Computed values

With HSE06, we obtain for CsBe4As3 (P4/mmm) a computed smallest direct gap of 1.361 eV.
Calculations on a-ZrO$_{2}$ covered by Nb$_{3}$Al with r2SCAN with HSE06 band edges (remark: a learned potential made the glass; doubtful) yield a Schottky barrier to the valence band of 4.138 eV.